First-principles data

When Ta3Te2 in I4/mmm is calculated with rev-vdW-DF2, the depth of the highest occupied state below the vacuum level in an isolated layer is 3.91 eV, the ΔE_vac across an isolated layer is 0.00 eV, the calculated band gap increase from bulk to freestanding monolayer is 0.00 eV and the net magnetic moment per unit area of a freestanding monolayer is 0 μB per nm².